## triclinic C8H18O12U [P-1]
HSE06 results
calculated band gap: 4.58 eV

## monoclinic Na2RhH2F8 [C2/m]
HSE06 results
calculated band gap: 2.49 eV

## monoclinic Li2SnGeSe3S [Cm], +1.6% biaxial strain in the (100) plane, other dimensions held
HSE06 results
calculated band gap: 2.23 eV

## monoclinic TeSe5 [C2]
G0W0 with spin-orbit coupling results
calculated band gap: 1.33 eV

## HfTiO4 [I41md], +1.2% uniaxial strain along [001]
GGA-PBEsol results
calculated band gap: 2.38 eV
measured: HfTiO4 (orthorhombic, Pbcn): optical gap 3.42 eV (film, annealed, indirect allowed transition, XPS Hf:Ti 0.38:0.62, optical absorption)

## monoclinic PbTiO3 (PTO) [C2/m]
HSE06 results
calculated band gap: 3.45 eV

## HfNi2Si2 [I4/mmm]
r²SCAN results
calculated band gap: 0.00 eV

## cubic CaAg2In [Fm-3m], (110) slab, 4.9 Å film
HSE06 results
calculated band gap: 0.00 eV

## Ba3Mg2Cu2As4 [P-3m1], +2% uniaxial strain along [11-20], other dimensions held
B1WC results
remark: doubtful: the step to a band edge, which was taken from another method's bands, may not hold here
calculated band gap: 1.04 eV

## orthorhombic Sr2Sn2Bi [Cmmm], (110) slab, 4.4 Å film
HSE06 results
calculated band gap: 0.00 eV

## orthorhombic ZrNb2Ti3Ge2Si [Amm2], +1.2% biaxial strain in the (010) plane
rMS-RPBEl results
calculated band gap: 0.00 eV

## trigonal Pb2Cd6S7Se [P3m1]
r2SCAN0 results
calculated band gap: 2.77 eV

## monoclinic Fr2NiI4 [P2_1/m]
r2SCAN+U+rVV10 results
calculated band gap: 1.86 eV

## YNiIO6 [P312]
r²SCAN results
calculated band gap: 2.32 eV

## monoclinic RbLiPaTe4 [P2_1/m]
HSE06 results
calculated band gap: 0.00 eV

## tetragonal Sr3ZnO4 [I-42m]
HSE06 results
calculated band gap: 3.72 eV